Q: What does r2SCAN give for ScCoAl3 [Pnma]?
A: The energy above hull is 73 meV/atom, the cohesive energy is 4.37 eV/atom, the states at Fermi level is 0.42 per eV per atom, the unenhanced Sommerfeld coefficient is 5.00 mJ/(mol K²) and the density is 3.81 g/cm³.

Q: What does r2SCAN give for TiCuGeSi [P4/nmm]?
A: The energy above hull is 54 meV/atom, the cohesive energy is 4.65 eV/atom, the states at Fermi level is 0.51 per eV per atom, the unenhanced Sommerfeld coefficient is 4.80 mJ/(mol K²) and the density is 6.16 g/cm³.

Task: estimate the r2SCAN result for Ba2IrCuAl4 [Amm2].
Answer: energy above hull 6 meV/atom, cohesive energy 4.18 eV/atom, states at Fermi level 0.54 per eV per atom, unenhanced Sommerfeld coefficient 10.16 mJ/(mol K²), density 5.54 g/cm³ and formation energy with spin-orbit coupling -0.492 eV/atom

Q: What does r2SCAN give for Cu6AlSn [Pmm2]?
A: The energy above hull is 35 meV/atom, the cohesive energy is 3.85 eV/atom, the states at Fermi level is 0.28 per eV per atom, the unenhanced Sommerfeld coefficient is 5.36 mJ/(mol K²), the density is 8.38 g/cm³ and the formation energy with spin-orbit coupling is -0.067 eV/atom.

Task: estimate the r2SCAN result for Hf2Zn2In [P4/mbm].
Answer: energy above hull 16 meV/atom, cohesive energy 3.89 eV/atom, states at Fermi level 0.46 per eV per atom, unenhanced Sommerfeld coefficient 5.35 mJ/(mol K²), density 10.81 g/cm³ and formation energy with spin-orbit coupling -0.277 eV/atom

Q: What does r2SCAN give for ZnGa4Al2 [P2_1/m]?
A: The energy above hull is 121 meV/atom, the cohesive energy is 2.74 eV/atom, the states at Fermi level is 0.35 per eV per atom, the unenhanced Sommerfeld coefficient is 5.74 mJ/(mol K²) and the density is 5.38 g/cm³.

Task: estimate the r2SCAN result for LaY3Mn4Si4 [P4mm].
Answer: energy above hull 12 meV/atom, cohesive energy 4.64 eV/atom, states at Fermi level 0.42 per eV per atom, unenhanced Sommerfeld coefficient 11.9 mJ/(mol K²) and density 5.09 g/cm³

Q: What does r2SCAN give for La3MgCo [C2/m]?
A: The energy above hull is 74 meV/atom, the cohesive energy is 3.66 eV/atom, the states at Fermi level is 1.03 per eV per atom, the unenhanced Sommerfeld coefficient is 12.10 mJ/(mol K²) and the density is 5.45 g/cm³.

Task: estimate the r2SCAN result for BaAl2 [C2/m].
Answer: energy above hull 8 meV/atom, cohesive energy 3.36 eV/atom, states at Fermi level 0.48 per eV per atom, unenhanced Sommerfeld coefficient 3.42 mJ/(mol K²) and density 3.63 g/cm³

Q: What does r²SCAN+rVV10 give for AuSn3P [P2_1/m]?
A: The energy above hull is 92 meV/atom, the cohesive energy is 3.55 eV/atom, the states at Fermi level is 0.29 per eV per atom, the unenhanced Sommerfeld coefficient is 3.35 mJ/(mol K²), the density is 7.77 g/cm³ and the formation energy with spin-orbit coupling is 0.003 eV/atom.

Q: What does r2SCAN give for B11 TiAg [P4/nmm]?
A: The energy above hull is 0.0 meV/atom, the cohesive energy is 3.83 eV/atom, the states at Fermi level is 0.33 per eV per atom, the unenhanced Sommerfeld coefficient is 1.56 mJ/(mol K²) and the density is 7.55 g/cm³.

Q: What does r2SCAN give for PrCo9Si4 [I4/mcm]?
A: The energy above hull is 0.0 meV/atom, the states at Fermi level is 0.39 per eV per atom, the unenhanced Sommerfeld coefficient is 12.9 mJ/(mol K²), the density is 7.56 g/cm³ and the net moment without 4f moments is 10.15 μB per formula unit.

Q: What does r2SCAN give for Sc3PtAuIn3 [P-6]?
A: The energy above hull is 0.0 meV/atom, the cohesive energy is 4.39 eV/atom, the states at Fermi level is 0.53 per eV per atom, the unenhanced Sommerfeld coefficient is 9.92 mJ/(mol K²), the density is 8.74 g/cm³ and the formation energy with spin-orbit coupling is -0.852 eV/atom.

Task: estimate the r2SCAN result for YPd6Ge4 [P-6m2].
Answer: energy above hull 0.0 meV/atom, cohesive energy 4.69 eV/atom, states at Fermi level 0.38 per eV per atom, unenhanced Sommerfeld coefficient 9.9 mJ/(mol K²) and density 9.41 g/cm³

Q: What does r2SCAN give for Ir2PdZn6 [P-31m]?
A: The energy above hull is 82 meV/atom, the cohesive energy is 3.30 eV/atom, the states at Fermi level is 0.26 per eV per atom, the unenhanced Sommerfeld coefficient is 5.49 mJ/(mol K²), the density is 11.92 g/cm³ and the formation energy with spin-orbit coupling is -0.270 eV/atom.

Q: What does r2SCAN give for Ca2MgAu4Sn3 [P-4m2]?
A: The energy above hull is 69 meV/atom, the cohesive energy is 3.50 eV/atom, the states at Fermi level is 0.41 per eV per atom, the unenhanced Sommerfeld coefficient is 9.6 mJ/(mol K²), the density is 8.80 g/cm³ and the formation energy with spin-orbit coupling is -0.584 eV/atom.

Q: What does r2SCAN give for HfFeAl [Imma]?
A: The energy above hull is 9 meV/atom, the cohesive energy is 5.26 eV/atom, the states at Fermi level is 0.53 per eV per atom, the unenhanced Sommerfeld coefficient is 3.72 mJ/(mol K²), the density is 9.24 g/cm³ and the formation energy with spin-orbit coupling is -0.395 eV/atom.

Task: estimate the r2SCAN result for Zr3CAs [Cmcm].
Answer: energy above hull 0.0 meV/atom, cohesive energy 6.61 eV/atom, states at Fermi level 0.39 per eV per atom, unenhanced Sommerfeld coefficient 4.65 mJ/(mol K²) and density 6.93 g/cm³

Q: What does r2SCAN give for Ti3CuAl2C [Fd-3m]?
A: The energy above hull is 0.0 meV/atom, the cohesive energy is 5.32 eV/atom, the states at Fermi level is 0.46 per eV per atom, the unenhanced Sommerfeld coefficient is 7.63 mJ/(mol K²) and the density is 4.78 g/cm³.

Task: estimate the r2SCAN result for Y2Cu3AuAl4 [P-4m2].
Answer: energy above hull 57 meV/atom, cohesive energy 4.30 eV/atom, states at Fermi level 0.43 per eV per atom, unenhanced Sommerfeld coefficient 10.1 mJ/(mol K²), density 6.34 g/cm³ and formation energy with spin-orbit coupling -0.541 eV/atom

Task: estimate the r2SCAN result for Zr4ZnAlN2 [P-6m2].
Answer: energy above hull 87 meV/atom, cohesive energy 5.81 eV/atom, states at Fermi level 0.34 per eV per atom, unenhanced Sommerfeld coefficient 6.32 mJ/(mol K²) and density 6.17 g/cm³

Q: What does r2SCAN give for Pd9Ga2Bi [P4/mmm]?
A: The energy above hull is 32 meV/atom, the cohesive energy is 4.13 eV/atom, the states at Fermi level is 0.68 per eV per atom, the unenhanced Sommerfeld coefficient is 19.2 mJ/(mol K²), the density is 11.67 g/cm³ and the formation energy with spin-orbit coupling is -0.370 eV/atom.

Task: estimate the r2SCAN result for Sr2CuGe2 [C2/m].
Answer: energy above hull 29 meV/atom, cohesive energy 3.60 eV/atom, states at Fermi level 0.50 per eV per atom, unenhanced Sommerfeld coefficient 5.95 mJ/(mol K²) and density 5.03 g/cm³

Q: What does r2SCAN give for Ni6GeAs [P4/mmm]?
A: The energy above hull is 33 meV/atom, the cohesive energy is 4.52 eV/atom, the states at Fermi level is 0.49 per eV per atom, the unenhanced Sommerfeld coefficient is 9.28 mJ/(mol K²) and the density is 9.35 g/cm³.